r2SCAN with HSE06 band edges predicts that O vacancy in DyNbO4 [I41/a] (remark: further charges may be stable) has a zero phonon line (hole capture at charge +1) of 3.23 eV, a relaxation energy (hole capture at charge +1) of 1.21 eV, a mean phonon energy (hole capture at charge +1) of 51 meV, a lower bound on the Huang Rhys factor (hole capture at charge +1) of 23.6, a classical barrier to nonradiative capture (hole capture at charge +1) of 0.84 eV and an emission peak if radiative (hole capture at charge +1) of 2.02 eV.
r2SCAN with HSE06 band edges gives Cl on O's site in cubic Sc2O3 [Ia-3] a zero phonon line (hole capture at charge 0) of 4.89 eV, a relaxation energy (hole capture at charge 0) of 1.10 eV, a mean phonon energy (hole capture at charge 0) of 60 meV, a lower bound on the Huang Rhys factor (hole capture at charge 0) of 18.2, a classical barrier to nonradiative capture (hole capture at charge 0) of 3.25 eV and an emission peak if radiative (hole capture at charge 0) of 3.78 eV.